Calculated properties

Crystal & Symmetry & Method & Energy above hull (E$_{hull}$) [meV per atom] & Theoretical density [g cm⁻³] \\
\hline
Mo$_{5}$O$_{14}$ & P$\bar{1}$ & r²SCAN+U & 6 & 4.09 \\